{"compound": "ZrV2H3", "space_group": "#160", "method": "r2SCAN", "volume of the conventional unit cell (hexagonal axes, Z = 6) [Å³]": 342.7, "volume per atom [Å³]": 9.520}
{"compound": "ScGaN2", "space_group": "#156", "method": "LAK", "volume of the conventional unit cell [Å³]": 53.36, "number of formula units Z": 1}
{"compound": "Zn2SnSe2S2", "space_group": "P2", "method": "SOGGA11", "volume of the conventional unit cell (7 atoms) [Å³]": 190.2, "volume per atom [Å³]": 27.18}
{"compound": "BaSnV2O8", "space_group": "#164", "method": "PET-OMat-S (machine-learned potential)", "volume of the conventional unit cell [Å³]": 206.6, "number of formula units Z": 1, "volume per atom [Å³]": 17.22}
{"compound": "U2Ru12Si7", "space_group": "#174", "method": "r2SCAN", "volume of the conventional unit cell [Å³]": 307.7, "number of formula units Z": 1}
{"compound": "LaAlO3", "space_group": "P3m1", "method": "PBEsol", "volume of the conventional unit cell (Z = 1) [Å³]": 64.98, "volume per atom [Å³]": 13.00}
{"compound": "SiC", "space_group": "#8", "method": "Tersoff (force field)", "volume of the conventional unit cell [Å³]": 127.3, "number of formula units Z": 6}
{"compound": "YLuF6", "space_group": "#225", "method": "PET-MAD-S 1.6 (machine-learned potential)", "volume of the conventional unit cell [Å³]": 635.2, "number of atoms in the cell": 32}
{"compound": "BaSnHf2O6", "space_group": "Pmm2", "method": "LDA", "volume of the conventional unit cell (10 atoms) [Å³]": 138.4}
{"compound": "Ga5As5H5IBr4", "space_group": "#8", "method": "r2SCAN+rVV10", "volume of the conventional unit cell (Z = 2) [Å³]": 918.0, "volume per atom [Å³]": 22.95}
{"compound": "Pb2OF2", "space_group": "#137", "method": "HSE06", "volume of the conventional unit cell [Å³]": 397.0, "number of formula units Z": 4}
{"compound": "rock-salt CsI", "method": "PBEsol", "volume of the conventional unit cell [Å³]": 446.9, "number of atoms in the cell": 8, "volume per atom [Å³]": 55.87}
{"compound": "W2S5O", "space_group": "#139", "method": "PET-MAD-S 1.6 (machine-learned potential)", "volume of the conventional unit cell (16 atoms) [Å³]": 369.2}
{"compound": "SrPdAs", "space_group": "P63/mmc", "method": "LDA", "volume of the conventional unit cell [Å³]": 134.6, "number of atoms in the cell": 6}
{"compound": "L10 PdPt", "space_group": "P4/mmm", "method": "EAM (force field)", "volume of the conventional unit cell (2 atoms) [Å³]": 29.49, "volume per atom [Å³]": 14.75}
{"compound": "MgCdZn2Se2S2", "space_group": "C2", "method": "r2SCAN+D3(BJ)-ATM", "volume of the conventional unit cell [Å³]": 368.3, "number of formula units Z": 2}